Computed values

Q: What does LAK give for B2 AuTm?
A: The conventional cell volume is 45.74 Å³ and the number of atoms in the cell is 2.

Task: estimate the PBE+D3(BJ) result for Sn3HfS8 (C2/m, monoclinic).
Answer: conventional cell volume 538.4 Å³ and number of formula units Z 2

Q: What does r2SCAN give for BePbGeO4 (P63, hexagonal)?
A: The unit cell volume is 190.0 Å³ and the number of formula units Z is 2.

Q: What does r2SCAN+rVV10 give for WO2 (tungsten(IV) oxide) (P63/mmc, hexagonal)?
A: The conventional cell volume is 67.91 Å³ and the number of atoms in the cell is 6.

Q: What does PBEsol give for Ni2CaAs2 (P4/nmm, tetragonal)?
A: The unit cell volume (Z = 2) is 159.3 Å³ and the volume per atom is 15.93 Å³.

Q: What does r2SCAN give for Cd6S5Se (C222)?
A: The unit-cell volume (24 atoms) is 622.4 Å³.

Task: estimate the r2SCAN+SOC result for Hg3CdSe2STe (Cm, monoclinic).
Answer: unit-cell volume 474.4 Å³ and number of atoms in the cell 16

Q: What does r2SCAN+D4 give for CH3O2N (P-1)?
A: The unit cell volume is 124.9 Å³, the number of atoms in the cell is 14 and the volume per atom is 8.920 Å³.